Computed values

| Crystal | Symmetry | Method | Magnetic moment [μB per formula unit] |
|---|---|---|---|
| copper iron aluminum sulfide CuFe4AlS8 | F-43m | r2SCAN | 0.00 |